Ti<sub>4</sub>CN in Cmmm by hybrid DFT (HSE06) => theoretical VBM–CBM gap 0.00 eV